SevenNet-0 (machine-learned potential) gives silver selenide (I4/mmm, no. 139) (remark: doubtful) a cell volume (Z = 2) of 134.7 Å³.
PET-MAD-S 1.6 (machine-learned potential) gives BaRh3B2 (P6/mmm) a cell volume (6 atoms) of 84.54 Å³ and a volume per atom of 14.09 Å³.
r2SCAN meta-GGA gives Cs₈AsPI₂ (C2/m, no. 12) a cell volume (24 atoms) of 1391 Å³.
PBE+U predicts that ErEu₂Si₄ (Cmcm, no. 63) has a cell volume of 620.5 Å³ and a number of formula units Z of 4.